Simulation summary

When Sr2Pt3Ga4Sn in P-4m2 is calculated with r²SCAN, the volume per atom is 20.7 Å^3/atom.